Simulation summary

r2SCAN with HSE06 band edges gives a Bi-on-Sc antisite defect (Bi_Sc) in rhombohedral Bi₃O₆Sc in R-3, no. 148 (3a site at (0, 0, 0)) (remark: further charges may be stable) a zero-phonon line for electron capture in charge state +2 of 2.07 eV, a relaxation energy for electron capture in charge state +2 of 1.07 eV, a ⟨ħω⟩ (e⁻ capture, initial q = +2) of 60 meV and a lower-bound estimate of the Huang–Rhys parameter S for electron trapping in charge state +2 of 17.8. r2SCAN with HSE06 band edges gives Ti vacancy in Sr2ZnTiS5 in Cmc21 (remark: further charges may be stable; By its imaginary polar vibration the perfect crystal would distort at 0 K, and these numbers are for the undistorted form) a zero-phonon line (ZPL) for hole capture at q = +1 of 0.73 eV and a structural relaxation energy after a defect of charge +1 captures a hole of 0.75 eV. r2SCAN with HSE06 band edges gives Cl at the O position (Cl_O) in palmierite-type barium orthovanadate (6c (0, 0, 0.33)) (remark: further charges may be stable) a zero-phonon line (ZPL) for hole capture at q = 0 of 3.58 eV, a structural relaxation energy after a defect of charge 0 captures a hole of 1.05 eV, an average phonon energy for hole capture in charge state 0 of 75 meV, a lower bound on the Huang–Rhys factor S for hole capture in charge state 0 of 14.0, a classical barrier ΔEb for non-radiative hole capture in the 0 charge state of 1.52 eV and a PL peak position for radiative hole capture by the 0 charge state of 2.53 eV. r2SCAN with HSE06 band edges gives N on O's site in Sr2Zr3O8 in C2/m (site 4i at 0.1 0 0.41) (remark: further charges may be stable) a zero-phonon line for electron capture in charge state 0 of 3.45 eV, a relaxation energy for electron capture in charge state 0 of 1.28 eV, a ⟨ħω⟩ (e⁻ capture, initial q = 0) of 56 meV, a lower-bound estimate of the Huang–Rhys parameter S for electron trapping in charge state 0 of 23.1 and a photoluminescence peak energy for radiative recombination of a conduction-band electron with the defect in charge state 0 of 2.17 eV. r2SCAN with HSE06 band edges gives Zr at the La position (Zr_La) in perovskite lanthanum yttrium oxide a zero-phonon line (ZPL) for hole capture at q = 0 of 4.95 eV, a structural relaxation energy after a defect of charge 0 captures a hole of 1.22 eV, an average phonon energy for hole capture in charge state 0 of 54 meV, a lower bound on the Huang–Rhys factor S for hole capture in charge state 0 of 22.4, a classical barrier ΔEb for non-radiative hole capture in the 0 charge state of 2.87 eV and a PL peak position for radiative hole capture by the 0 charge state of 3.74 eV. r2SCAN with HSE06 band edges predicts that F on S's site in BaPt2S3 in P41212 (site 8b at 0.17 0.26 0.75) (remark: further charges may be stable) has a zero-phonon line for electron capture in charge state +1 of 1.08 eV, a relaxation energy for electron capture in charge state +1 of 0.54 eV, a photoluminescence peak energy for radiative recombination of a conduction-band electron with the defect in charge state +1 of 0.54 eV and a PL band width W(300 K) for electron capture by the +1 state of 0.40 eV. r2SCAN+rVV10 with HSE06 band edges gives Sb on Sn's site in Cu2MgSnTe4 in I-42m a zero-phonon line for electron capture in charge state +1 of 0.52 eV, a relaxation energy for electron capture in charge state +1 of 0.11 eV, a ⟨ħω⟩ (e⁻ capture, initial q = +1) of 17 meV, a lower-bound estimate of the Huang–Rhys parameter S for electron trapping in charge state +1 of 6.3, a configuration-coordinate crossing-point barrier for electron capture by the +1 charge state of 0.38 eV and a photoluminescence peak energy for radiative recombination of a conduction-band electron with the defect in charge state +1 of 0.41 eV. r2SCAN with HSE06 band edges predicts that V on Zn's site in Sr2ZnO3 in Pnma has a zero-phonon line for electron capture in charge state +3 of 2.53 eV, a relaxation energy for electron capture in charge state +3 of 1.12 eV, a ⟨ħω⟩ (e⁻ capture, initial q = +3) of 79 meV and a lower-bound estimate of the Huang–Rhys parameter S for electron trapping in charge state +3 of 14.2. r2SCAN with HSE06 band edges predicts that Cl on O's site in Sr2Bi2O5 in P21/m (site 4f at 0.19 0.51 0.93) has a zero-phonon line (ZPL) for hole capture at q = 0 of 2.62 eV, a structural relaxation energy after a defect of charge 0 captures a hole of 0.91 eV, an average phonon energy for hole capture in charge state 0 of 40 meV, a classical barrier ΔEb for non-radiative hole capture in the 0 charge state of 0.80 eV, a PL peak position for radiative hole capture by the 0 charge state of 1.71 eV and a PL FWHM (300 K, hole capture, initial charge 0) of 0.56 eV. r2SCAN with HSE06 band edges predicts that an interstitial H atom (Hᵢ) in orthorhombic AgMgO₄V in Pnma, no. 62 has a zero-phonon line (ZPL) for hole capture at q = 0 of 2.76 eV, a structural relaxation energy after a defect of charge 0 captures a hole of 0.70 eV, an average phonon energy for hole capture in charge state 0 of 77 meV, a lower bound on the Huang–Rhys factor S for hole capture in charge state 0 of 9.1, a classical barrier ΔEb for non-radiative hole capture in the 0 charge state of 1.50 eV and a PL peak position for radiative hole capture by the 0 charge state of 2.06 eV. r2SCAN with HSE06 band edges predicts that Al at the Ge position (Al_Ge) in monoclinic GeO₄Ti in P2₁/c, no. 14 has a zero-phonon line for electron capture in charge state 0 of 2.93 eV, a relaxation energy for electron capture in charge state 0 of 1.07 eV, a ⟨ħω⟩ (e⁻ capture, initial q = 0) of 60 meV, a lower-bound estimate of the Huang–Rhys parameter S for electron trapping in charge state 0 of 17.8, a configuration-coordinate crossing-point barrier for electron capture by the 0 charge state of 0.81 eV and a photoluminescence peak energy for radiative recombination of a conduction-band electron with the defect in charge state 0 of 1.86 eV. r2SCAN with HSE06 band edges gives a native P interstitial (Pᵢ) in orthorhombic AlCa₃P₃ in Pnma, no. 62 (remark: further charges may be stable) a zero-phonon line (ZPL) for hole capture at q = 0 of 0.82 eV, a structural relaxation energy after a defect of charge 0 captures a hole of 0.44 eV, an average phonon energy for hole capture in charge state 0 of 26 meV, a lower bound on the Huang–Rhys factor S for hole capture in charge state 0 of 16.6, a classical barrier ΔEb for non-radiative hole capture in the 0 charge state of 0.08 eV and a PL peak position for radiative hole capture by the 0 charge state of 0.38 eV. r2SCAN with HSE06 band edges gives an interstitial H atom (Hᵢ) in tetragonal CuFSeSr in P4/nmm, no. 129 a zero-phonon line (ZPL) for hole capture at q = -1 of 1.47 eV, a structural relaxation energy after a defect of charge -1 captures a hole of 0.42 eV, an average phonon energy for hole capture in charge state -1 of 83 meV and a PL peak position for radiative hole capture by the -1 charge state of 1.05 eV. r2SCAN with HSE06 band edges gives a Se-on-Zn antisite defect (Se_Zn) in cubic Be₃Se₄Zn in P-43m, no. 215 (remark: further charges may be stable) a zero-phonon line (ZPL) for hole capture at q = -2 of 2.25 eV, a structural relaxation energy after a defect of charge -2 captures a hole of 0.79 eV, an average phonon energy for hole capture in charge state -2 of 24 meV, a lower bound on the Huang–Rhys factor S for hole capture in charge state -2 of 32.5, a classical barrier ΔEb for non-radiative hole capture in the -2 charge state of 0.66 eV and a PL peak position for radiative hole capture by the -2 charge state of 1.45 eV. r2SCAN with HSE06 band edges gives Nb on Zr's site in K2Zr(BO3)2 in R-3m a zero-phonon line (ZPL) for hole capture at q = 0 of 3.22 eV, a structural relaxation energy after a defect of charge 0 captures a hole of 0.94 eV, an average phonon energy for hole capture in charge state 0 of 119 meV, a lower bound on the Huang–Rhys factor S for hole capture in charge state 0 of 7.9 and a PL peak position for radiative hole capture by the 0 charge state of 2.27 eV. r2SCAN with HSE06 band edges gives Li on Be's site in Be2PN3 in Cmc21 (remark: further charges may be stable) a zero-phonon line for electron capture in charge state 0 of 4.96 eV, a relaxation energy for electron capture in charge state 0 of 0.84 eV, a ⟨ħω⟩ (e⁻ capture, initial q = 0) of 104 meV, a lower-bound estimate of the Huang–Rhys parameter S for electron trapping in charge state 0 of 8.1, a configuration-coordinate crossing-point barrier for electron capture by the 0 charge state of 5.05 eV and a photoluminescence peak energy for radiative recombination of a conduction-band electron with the defect in charge state 0 of 4.12 eV.